Simulation summary

| crystal | symmetry | theory | volume of the unit cell [Å³] | number of formula units Z |
|---|---|---|---|---|
| CuC2N3 | Pnma | r2SCAN | 326.0 | 4 |